Computed values

With r²SCAN+rVV10, we obtain for Cs3Bi (cesium bismuthide) (Fm-3m, #225) a bulk over shear modulus of 2.17, a longitudinal sound speed of 1.93 km/s, a transverse sound speed of 1.03 km/s, a mean sound speed of 1.15 km/s, a Debye temperature of 94 K and a minimum lattice thermal conductivity of 0.17 W/(m K).
With DFT (r2SCAN), we obtain for Sr5Ge2As (I4/mcm, #140) a bulk over shear modulus of 1.37, a longitudinal sound speed of 4.03 km/s, a transverse sound speed of 2.45 km/s, a mean sound speed of 2.70 km/s, a Debye temperature of 254 K and a minimum lattice thermal conductivity of 0.49 W/(m K).
Calculations on Cs2MnF6 (cesium hexafluoromanganate(IV)) (Fm-3m, #225) with r²SCAN+U yield a bulk over shear modulus of 2.62, a longitudinal sound speed of 2.65 km/s, a transverse sound speed of 1.34 km/s, a mean sound speed of 1.50 km/s, a Debye temperature of 165 K and a minimum lattice thermal conductivity of 0.40 W/(m K).
With DFT (r2SCAN), we obtain for CuDy3SiSe7 (P6_3, #173) a bulk over shear modulus of 2.05, a longitudinal sound speed of 3.84 km/s, a transverse sound speed of 2.09 km/s, a mean sound speed of 2.33 km/s, a Debye temperature of 244 K and a minimum lattice thermal conductivity of 0.55 W/(m K).